[r²SCAN] ordered Mg₀.₅Zn₀.₅AgGa in P2₁/m, no. 11: permittivity at 633 nm (ε1) = -14, permittivity at 633 nm (ε2) = 29
[r²SCAN] full-Heusler Rh₂FeSn in Fm-3m, no. 225: permittivity at 633 nm (ε1) = 5.6, permittivity at 633 nm (ε2) = 25
[r2SCAN+rVV10] LaSbSe in P4/nmm, no. 129: permittivity at 633 nm (ε2) = 3.9
[r²SCAN] Zr₃GeC in Cmcm, no. 63: permittivity at 633 nm (ε1) = 5.6, permittivity at 633 nm (ε2) = 15
[r²SCAN] TaMo in Cmmm: permittivity at 633 nm (ε1) = -2.8, permittivity at 633 nm (ε2) = 25
[r²SCAN] Ca3Pt4Sn4 in I-43m: permittivity at 633 nm (ε1) = 0.63, permittivity at 633 nm (ε2) = 19
[r²SCAN] Mn3ZnGa2 in P4/mmm: permittivity at 633 nm (ε1) = 3.7, permittivity at 633 nm (ε2) = 17
[r²SCAN] La3Cu4Ga2 in C2/m: permittivity at 633 nm (ε1) = -8.9, permittivity at 633 nm (ε2) = 17
[r²SCAN] DyIrSi₃ in I4mm, no. 107: permittivity at 633 nm (ε1) = 0.70, permittivity at 633 nm (ε2) = 25
[r²SCAN] La₃Cu₂Sn₇ in Cmmm, no. 65: permittivity at 633 nm (ε1) = -4.9, permittivity at 633 nm (ε2) = 21
[r²SCAN] MgIr₂Al₃ in Cmmm, no. 65: permittivity at 633 nm (ε1) = -4.0, permittivity at 633 nm (ε2) = 4.2
[r²SCAN] GaAl₂ in Fddd, no. 70: permittivity at 633 nm (ε1) = -62, permittivity at 633 nm (ε2) = 25